First-principles data

We ran r²SCAN+rVV10 on RbKSnSe2S in P-1 and found that its unit cell volume (12 atoms) is 393.0 Å³.